r2SCAN+rVV10 run on UCdSr2S5 [Cmc21] finished: opposite-spin valence band edge below the VBM = 1.45 eV, absolute difference between majority- and minority-spin CBM energies = 0.59 eV
r2SCAN+U run on VCoFrF6 [C2/m] finished: opposite-spin valence band edge below the VBM = 1.20 eV, absolute difference between majority- and minority-spin CBM energies = 1.27 eV
r2SCAN+U run on ULi2Rb3Br9 [P-3m1] finished: opposite-spin valence band edge below the VBM = 0.16 eV, absolute difference between majority- and minority-spin CBM energies = 1.03 eV
r2SCAN+U run on CrMgF5 [P212121] finished: opposite-spin valence band edge below the VBM = 1.97 eV, absolute difference between majority- and minority-spin CBM energies = 1.20 eV
r2SCAN+U+rVV10 run on MnZn2RbCl8 [P-1] finished: opposite-spin valence band edge below the VBM = 0.09 eV, absolute difference between majority- and minority-spin CBM energies = 2.75 eV
r2SCAN+U+rVV10 run on VNaI4 [P-1] finished: opposite-spin valence band edge below the VBM = 0.08 eV, absolute difference between majority- and minority-spin CBM energies = 1.46 eV
r2SCAN+rVV10 run on Pu3CeRb4S8 [R-3m] finished: opposite-spin valence band edge below the VBM = 2.18 eV, absolute difference between majority- and minority-spin CBM energies = 0.77 eV
r2SCAN+U run on SrLaMnFeO6 [Cm] finished: opposite-spin valence band edge below the VBM = 0.44 eV, absolute difference between majority- and minority-spin CBM energies = 0.17 eV
r2SCAN+U run on MnNiBi2O6 [C2/c] finished: opposite-spin valence band edge below the VBM = 0.08 eV, absolute difference between majority- and minority-spin CBM energies = 1.20 eV
DFT-r2SCAN run on Nb6ZrK2Cl18 [R-3] finished: opposite-spin valence band edge below the VBM = 1.11 eV, absolute difference between majority- and minority-spin CBM energies = 0.08 eV
r2SCAN+U run on NiTi3Sn2P6O24 [R3] finished: opposite-spin valence band edge below the VBM = 0.04 eV, absolute difference between majority- and minority-spin CBM energies = 0.00 eV
r2SCAN+U run on ordered MgW0.5Mo0.5O3 [P21/c] finished: opposite-spin valence band edge below the VBM = 2.27 eV, absolute difference between majority- and minority-spin CBM energies = 0.36 eV
r2SCAN+rVV10 run on Rb2EuBr5 [Pnma] finished: opposite-spin valence band edge below the VBM = 0.12 eV, absolute difference between majority- and minority-spin CBM energies = 4.43 eV
r2SCAN+rVV10 run on MnGe6Se8 [R-3] finished: opposite-spin valence band edge below the VBM = 0.09 eV, absolute difference between majority- and minority-spin CBM energies = 0.95 eV
DFT-r2SCAN run on K3EuAs2O8 [P21/m] finished: opposite-spin valence band edge below the VBM = 0.23 eV, absolute difference between majority- and minority-spin CBM energies = 3.86 eV
r2SCAN+rVV10 run on TlCeS2 [R-3m] finished: opposite-spin valence band edge below the VBM = 1.09 eV, absolute difference between majority- and minority-spin CBM energies = 0.38 eV
DFT-r2SCAN run on Pu3CeNa4S8 [R-3m] finished: opposite-spin valence band edge below the VBM = 2.18 eV, absolute difference between majority- and minority-spin CBM energies = 0.96 eV
r2SCAN+U+rVV10 run on MnBaKCl5 [C2/c] finished: opposite-spin valence band edge below the VBM = 0.47 eV, absolute difference between majority- and minority-spin CBM energies = 0.32 eV
DFT-r2SCAN run on YCs3F7 [Cm] finished: opposite-spin valence band edge below the VBM = 0.02 eV, absolute difference between majority- and minority-spin CBM energies = 5.74 eV
r2SCAN+U run on cebaite-(Ce) (Ba3Ce2C5O15F2) finished: opposite-spin valence band edge below the VBM = 1.75 eV, absolute difference between majority- and minority-spin CBM energies = 0.87 eV
r2SCAN+U run on Ti5Cr3Li4O16 [Cm] finished: opposite-spin valence band edge below the VBM = 2.01 eV, absolute difference between majority- and minority-spin CBM energies = 0.02 eV